[r2SCAN+rVV10+SOC] HfTiPtS6 [P3m1]: cell volume = 182.4 Å³, number of atoms in the cell = 9
[PBEsol] orthorhombic Th3Ir3Sn2Ge [Amm2]: cell volume = 385.7 Å³, number of atoms in the cell = 18, volume per atom = 21.43 Å³
[AM05] tetragonal KLi2VO4 [I-42m]: cell volume = 202.4 Å³, number of atoms in the cell = 16
[LDA] hexagonal krypton [P63/mmc]: cell volume = 75.55 Å³, number of atoms in the cell = 2
[r2SCAN] cubic VPd6Ag [Fm-3m]: cell volume = 483.2 Å³, number of atoms in the cell = 32
[r2SCAN+SOC] cubic Bi2Pd [Fm-3m]: cell volume = 318.3 Å³, number of atoms in the cell = 12, volume per atom = 26.53 Å³
[PBEsol] W2Ru6Al3Ga [I4mm]: cell volume (24 atoms) = 328.6 Å³, volume per atom = 13.69 Å³
[PBEsol] tetragonal MgSc2Rh [P4/mmm]: cell volume (Z = 1) = 78.18 Å³, volume per atom = 19.54 Å³
[r2SCAN] CoNi [R-3m]: cell volume (hexagonal axes, 6 atoms) = 63.64 Å³
[PET-OMat-S (machine-learned potential)] tetragonal Cu5Ni [P4/mmm]: cell volume = 69.46 Å³, number of atoms in the cell = 6
[HISS] hexagonal MoRu3Co2 [P-6m2] (remark: doubtful): cell volume = 82.62 Å³, number of formula units Z = 1, volume per atom = 13.77 Å³
[PBEsol] MgPb2ZnTe4 [R3m]: cell volume (hexagonal axes) = 1770 Å³, number of formula units Z = 6
[PET-OMat-S (machine-learned potential)] HfNbMo2C2 [P3m1]: cell volume (6 atoms) = 82.76 Å³, volume per atom = 13.79 Å³
[r2SCAN] tetragonal Sc2Cu2S5 [P42/m]: cell volume = 333.6 Å³, number of atoms in the cell = 18
[SevenNet-l3i5 (machine-learned potential)] monoclinic LiGeTaO5 [C2/c]: cell volume (32 atoms) = 416.0 Å³, volume per atom = 13.00 Å³
[r2SCAN] orthorhombic Ir4SiGe [Pmn21]: cell volume = 166.3 Å³, number of formula units Z = 2, volume per atom = 13.85 Å³